Computed values

LaV₂Si₂C (P4/mmm, tetragonal) | PBEsol+DMFT | electronic specific-heat coefficient γ: 11.772 mJ/(mol K²)
Li4AlIrO6 (C2) | r2SCAN | E_hull: 18 meV atom⁻¹ | cohesion energy: 4.92 eV per atom | N(E_F): 0.11 per eV per atom | bare electronic specific heat coefficient γ: 3.1 mJ/(mol K²) | crystallographic density D_x: 5.51 g/cm3 | formation energy per atom including spin-orbit coupling: -2.088 eV per atom
amorphous Hf₀.₇₉Mg₀.₁₆La₀.₀₅O₁.₈₁₅ | r²SCAN+rVV10 (remark: a learned potential made the glass) | vibrational entropy at 300 K: 2.45 k_B per atom | ZPVE: 66.8 meV atom⁻¹
Pd₈CuZn₂ (C2/m, monoclinic) | r2SCAN | E_hull: 22 meV atom⁻¹ | cohesion energy: 3.87 eV per atom | N(E_F): 0.73 per eV per atom | bare electronic specific heat coefficient γ: 18.9 mJ/(mol K²) | crystallographic density D_x: 11.01 g/cm3
V₆AlN (R-3, rhombohedral) | PBEsol+DMFT | electronic specific-heat coefficient γ: 26.680 mJ/(mol K²)
GeAs₂Te₄ (Pnma, orthorhombic) | r²SCAN+rVV10 | Cv (T = 50 K): 91.0 J/(mol K) | Cv (T = 100 K): 142.1 J/(mol K) | Cv (T = 200 K): 165.2 J/(mol K) | Cv (T = 298 K): 170.1 J/(mol K) | Cv (T = 600 K): 173.6 J/(mol K) | Cv (T = 1000 K): 174.3 J/(mol K)
Sr₃ZnPtO₆ (R-3c, rhombohedral) | r2SCAN | vibrational contribution to the entropy at 50 K: 19 J/(mol K) | vibrational contribution to the entropy at 100 K: 75 J/(mol K) | vibrational contribution to the entropy at 200 K: 183 J/(mol K) | vibrational contribution to the entropy at 298 K: 267 J/(mol K) | vibrational contribution to the entropy at 600 K: 440 J/(mol K) | vibrational contribution to the entropy at 1000 K: 575 J/(mol K)
TiWZn (P4/nmm) | r2SCAN | E_hull: 135 meV atom⁻¹ | cohesion energy: 4.77 eV per atom | N(E_F): 0.68 per eV per atom | bare electronic specific heat coefficient γ: 4.80 mJ/(mol K²) | crystallographic density D_x: 10.49 g/cm3 | formation energy per atom including spin-orbit coupling: -0.052 eV per atom
Ca₄AlSn₃ (I4/mcm, tetragonal) | r2SCAN | E_hull: 26 meV atom⁻¹ | cohesion energy: 3.37 eV per atom | N(E_F): 0.12 per eV per atom | bare electronic specific heat coefficient γ: 2.24 mJ/(mol K²) | crystallographic density D_x: 4.07 g/cm3 | formation energy per atom including spin-orbit coupling: -0.655 eV per atom
CoGa₂Al₆ (Immm, orthorhombic), (001) surface plane, 12.4 Å thick film | PBEsol+DMFT | electronic specific-heat coefficient γ: 10.278 mJ/(mol K²)
VCo₅Al₂ (R-3m, rhombohedral) | PBEsol+DMFT | electronic specific-heat coefficient γ: 123.60 mJ/(mol K²)
Ca₅In₂Bi₆ (Pbam, orthorhombic) | r²SCAN+rVV10 | E_hull: 0.0 meV atom⁻¹ | cohesion energy: 3.22 eV per atom | N(E_F): 0.17 per eV per atom | bare electronic specific heat coefficient γ: 5.3 mJ/(mol K²) | crystallographic density D_x: 6.82 g/cm3 | formation energy per atom including spin-orbit coupling: -0.776 eV per atom
Y₅TeS₄ (C2/m, monoclinic) | r2SCAN | E_hull: 59 meV atom⁻¹ | cohesion energy: 5.55 eV per atom | N(E_F): 0.46 per eV per atom | bare electronic specific heat coefficient γ: 10.7 mJ/(mol K²) | crystallographic density D_x: 5.13 g/cm3 | formation energy per atom including spin-orbit coupling: -2.075 eV per atom
skutterudite NiP₃ | r2SCAN | E_hull: 0.0 meV atom⁻¹ | cohesion energy: 4.04 eV per atom | N(E_F): 0.48 per eV per atom | bare electronic specific heat coefficient γ: 4.52 mJ/(mol K²) | crystallographic density D_x: 4.25 g/cm3; vs measured: density = 4.19 g/cm³ (CoAs3 type, 291 K)
La3MgPd2 (P4/mmm) | r2SCAN | E_hull: 90 meV atom⁻¹ | cohesion energy: 4.15 eV per atom | N(E_F): 0.85 per eV per atom | bare electronic specific heat coefficient γ: 12.06 mJ/(mol K²) | crystallographic density D_x: 6.68 g/cm3
Ta₂TiIr (Fm-3m, cubic) | PBEsol+DMFT | electronic specific-heat coefficient γ: 6.728 mJ/(mol K²)
La₂Au₅Al₅ (Pmmm, orthorhombic) | r2SCAN | E_hull: 57 meV atom⁻¹ | cohesion energy: 4.29 eV per atom | N(E_F): 0.32 per eV per atom | bare electronic specific heat coefficient γ: 9.0 mJ/(mol K²) | crystallographic density D_x: 9.77 g/cm3 | formation energy per atom including spin-orbit coupling: -0.736 eV per atom
Sc₄PSb₃ (Cmmm, orthorhombic) | r2SCAN | min. optical phonon freq. at Γ (imag. as negative): 82.93 1/cm | directionally averaged linear coefficient of thermal expansion (CTE) at 300 K: 11.46 ×10⁻⁶ K⁻¹ | Grüneisen γ(300 K): 1.599 | constant-pressure heat capacity at 300 K: 191.60 J/(mol K) | entropy at 298.15 K: 261.44 J/(mol K)
Pd₅PtAg₄ (P4/mmm, tetragonal) | r2SCAN | E_hull: 22 meV atom⁻¹ | cohesion energy: 3.82 eV per atom | N(E_F): 0.57 per eV per atom | bare electronic specific heat coefficient γ: 13.4 mJ/(mol K²) | crystallographic density D_x: 12.17 g/cm3 | formation energy per atom including spin-orbit coupling: -0.053 eV per atom
amorphous Hf61Ti39 oxide | r²SCAN+rVV10 (remark: a learned potential made the glass) | vibrational entropy at 300 K: 2.27 k_B per atom | ZPVE: 70.9 meV atom⁻¹
Cs₂PmUSe₄ (P2/m, monoclinic) | r²SCAN+rVV10 | E_hull: 0.0 meV atom⁻¹ | N(E_F): 0.06 per eV per atom | bare electronic specific heat coefficient γ: 1.04 mJ/(mol K²) | crystallographic density D_x: 5.92 g/cm3 | net moment of the non-4f electrons: 3 μB per formula unit | formation energy per atom including spin-orbit coupling: -1.808 eV per atom
Nb₆RuIr (Pm-3, cubic) | PBEsol | directionally averaged linear coefficient of thermal expansion (CTE) at 300 K: 5.380 ×10⁻⁶ K⁻¹ | Grüneisen γ(300 K): 1.576 | constant-pressure heat capacity at 300 K: 193.44 J/(mol K) | entropy at 298.15 K: 258.56 J/(mol K)
ZnInMoO4 (Imma) | r²SCAN+U | Cv (T = 50 K): 20.3 J/(mol K) | Cv (T = 100 K): 55.3 J/(mol K) | Cv (T = 200 K): 109.2 J/(mol K) | Cv (T = 298 K): 137.2 J/(mol K) | Cv (T = 600 K): 163.8 J/(mol K) | Cv (T = 1000 K): 170.8 J/(mol K)
Ta₂TiGe₃C₆ (P3m1, trigonal) | PBEsol+DMFT | electronic specific-heat coefficient γ: 12.77 mJ/(mol K²)
Ag2HgGeS4 (Pc) | r²SCAN+rVV10, harmonic | phonon cutoff frequency from r2SCAN: 398 1/cm | harmonic vibrational entropy at 298 K from r2SCAN: 312.8 J/(mol K) | r²SCAN minimum phonon frequency (negative if imaginary, otherwise set to 0): 0 1/cm | Ag phonon band center from r2SCAN: 69 1/cm | Ag-sublattice mean force constant at the r2SCAN level: 48 N/m
Sc₈RuZn₂ (C2/m, monoclinic) | r2SCAN | E_hull: 15 meV atom⁻¹ | cohesion energy: 4.06 eV per atom | N(E_F): 0.55 per eV per atom | bare electronic specific heat coefficient γ: 14.2 mJ/(mol K²) | crystallographic density D_x: 4.27 g/cm3
Rb₂PdF₆ (P6₃mc, hexagonal) | r2SCAN | Cv (T = 50 K): 68.4 J/(mol K) | Cv (T = 100 K): 117.9 J/(mol K) | Cv (T = 200 K): 168.3 J/(mol K) | Cv (T = 298 K): 192.6 J/(mol K) | Cv (T = 600 K): 215.1 J/(mol K) | Cv (T = 1000 K): 220.5 J/(mol K)
SrRh₂P₂ (I4/mmm, tetragonal) | PET-OMAD-S (machine-learned potential) | min. optical phonon freq. at Γ (imag. as negative): 93.44 1/cm | directionally averaged linear coefficient of thermal expansion (CTE) at 300 K: 10.50 ×10⁻⁶ K⁻¹ | Grüneisen γ(300 K): 1.097 | constant-pressure heat capacity at 300 K: 115.50 J/(mol K) | entropy at 298.15 K: 157.60 J/(mol K)
amorphous Co79Hf15Mo6 | r2SCAN (remark: a learned potential made the glass) | vibrational entropy at 300 K: 3.86 k_B per atom | ZPVE: 33.3 meV atom⁻¹
Na₆CrH₈ (Fm-3m, cubic) | r2SCAN | E_hull: 45 meV atom⁻¹ | cohesion energy: 2.13 eV per atom | N(E_F): 0.05 per eV per atom | bare electronic specific heat coefficient γ: 1.6 mJ/(mol K²) | crystallographic density D_x: 1.61 g/cm3
Sc₂Ru₃Al (Cmmm, orthorhombic) | r2SCAN | E_hull: 17 meV atom⁻¹ | cohesion energy: 5.68 eV per atom | N(E_F): 0.77 per eV per atom | bare electronic specific heat coefficient γ: 10.86 mJ/(mol K²) | crystallographic density D_x: 7.61 g/cm3
Pt₂MnGa (I4/mmm, tetragonal) | r2SCAN | E_hull: 31 meV atom⁻¹ | cohesion energy: 5.06 eV per atom | N(E_F): 0.28 per eV per atom | bare electronic specific heat coefficient γ: 2.60 mJ/(mol K²) | crystallographic density D_x: 14.6 g/cm3 | formation energy per atom including spin-orbit coupling: -0.674 eV per atom